{"formula": "NiMn3N4", "sg": "I4/mmm", "xc": "r2SCAN", "enthalpy of formation [eV atom⁻¹]": -0.37}